Simulation summary

crystal	space group	system	lab value	theory	result
CoGaMnO4	P4122, tetragonal	-	-	HSE06	sizes of the largest moments within atomic spheres (Mn) 4.01 μB
wurtzite aluminium arsenide	-	uniaxially strained by +2% along [0001]	unstrained AlAs (zincblende, F-43m): electron mass = 0.35 m_e (X minimum)	AM05	mean electron mass 0.29 electron masses